Computed values

With GGA-PBEsol, we obtain for InBa2NbO6 in P4/mmm a cell volume V (10 atoms) of 142.4 Å³.
Calculations on MgCdCu3Al in P63mc with HSE12 yield a cell volume V of 180.2 Å³ and a number of atoms in the cell of 12.